* Al₂CrLa₃O₉ in P3̄m1, no. 164: r2SCAN+U (remark: has imaginary modes; without LO-TO splitting) highest phonon wavenumber at q = 0 (without LO–TO splitting) 799 cm^-1